{"compound": "ZrCuGe", "space_group": "Pnma", "method": "r2SCAN meta-GGA", "magnetic moment [μB/formula unit]": 0.00}
{"compound": "YHoN2", "space_group": "P4/mmm", "method": "DFT (PBEsol)", "remark": "another spin order may be lower", "net moment m per formula unit [Bohr magnetons]": 4.02}
{"compound": "TaMnSi", "space_group": "Pnma", "method": "DFT (PBE)", "magnetic moment per formula unit [μB]": 1.9}
{"compound": "ZrCo₆Si₄", "space_group": "P6̄m2", "method": "r2SCAN meta-GGA", "total magnetic moment [μB/formula unit]": 0.00}
{"compound": "LuRh3In2", "space_group": "P-3m1", "method": "r2SCAN meta-GGA", "magnetic moment [μB per formula unit]": 0.00}
{"compound": "CaMn2O4", "space_group": "C2/c", "method": "WC+U", "total magnetic moment [μB per formula unit]": 0.00}
{"compound": "CeMgNi4", "space_group": "F-43m", "method": "r2SCAN meta-GGA", "net moment [μB/formula unit]": 0.00}
{"compound": "FeAu₂F₈", "space_group": "P2₁/c", "method": "PBE+U", "magnetic moment per formula unit [μB]": 4.00}
{"compound": "FeRh₂Ga", "space_group": "P4/mmm", "method": "r²SCAN+rVV10", "remark": "other calculations of this phase find no net moment", "magnetic moment per formula unit [μB]": 4.45}
{"compound": "KCrO₂", "space_group": "C2/m", "method": "SCAN", "magnetic moment [μB per formula unit]": 0.00}
{"compound": "KLiGdF₅", "space_group": "P2₁/c", "method": "r2SCAN meta-GGA", "remark": "the magnetic order is undecided", "magnetic moment [μB per formula unit]": 7.00}
{"compound": "Sc6SeO12", "space_group": "R-3", "method": "r2SCAN meta-GGA", "total magnetic moment [μB per formula unit]": 0.00}